{"formula": "Mo₃Ga(100) (Pm3̄n)/Bi₂Se₃O₁₀(100) (C2/c)", "xc": "r²SCAN+rVV10", "remark": "this method failed a lab check: work of separation", "work of separation [J/m²]": 2.74}